Simulation summary

Task: estimate the Stillinger-Weber (force field) result for CdHgSeTe (P3m1).
Answer: unit cell volume 122.7 Å³ and number of formula units Z 1

Task: estimate the MACE-MPA-0 (machine-learned potential) result for Ta3Nb2N5 (Cm).
Answer: unit cell volume 218.1 Å³ and number of formula units Z 2